First-principles data

compound, space group, method, result
RbFeSe2, "C2/c, monoclinic", DFT-HSE06, unit cell volume 506.5 Å³; number of formula units Z 4; volume per atom 31.65 Å³
LuAlO3, Pnma, r2SCAN+rVV10, unit-cell volume (Z = 4) 197.8 Å³
YP, Fm-3m, DFT-r2SCAN, volume of the conventional unit cell 183.5 Å³; number of formula units Z 4
α-quartz germania, "P3_221, trigonal", DFT-HSE06, unit cell volume (Z = 3) 126.5 Å³